First-principles data

Task: estimate the r2SCAN+rVV10 result for Tl2TeCl6 (Fm-3m).
Answer: energy of formation -1.03 eV per atom

Task: estimate the r2SCAN result for monoclinic K3Rb3H4F2 (#5).
Answer: energy of formation -1.14 eV per atom

Q: What does r2SCAN give for monoclinic HfTi2Ni2Pd2As4 (#6)?
A: The energy of formation is -0.75 eV per atom.

Task: estimate the LAK result for P-phase NaNbO3 (Pbcm).
Answer: energy of formation -2.80 eV per atom
Experiment gives it a formation enthalpy of -1325 kJ/mol, or -2.747 eV/atom (rhombic, 298 K).

Task: estimate the r2SCAN result for monoclinic KNaBa2(BO3)2 (#12).
Answer: energy of formation -2.72 eV per atom

Q: What does r2SCAN give for monoclinic CaGe4O9 (#5)?
A: The energy of formation is -2.09 eV per atom.

Task: estimate the r2SCAN result for Pr2Co12P7 (P-6).
Answer: energy of formation -0.65 eV per atom

Task: estimate the r2SCAN result for Co23B6 (Fm-3m).
Answer: energy of formation -0.09 eV per atom

Q: What does r2SCAN+U give for orthorhombic Ba2CuTeO6 (#36)?
A: The energy of formation is -2.10 eV per atom.

Q: What does r2SCAN give for orthorhombic Na2LiAgO2 (#72)?
A: The energy of formation is -1.22 eV per atom.

Q: What does r2SCAN give for cubic Ca3LaP3 (#198)?
A: The energy of formation is -1.48 eV per atom.

Task: estimate the RPA@PBEsol result for rhombohedral Co3Ni (#166) (remark: doubtful: it includes the strain energy of another functional's geometry).
Answer: energy of formation 0.00 eV per atom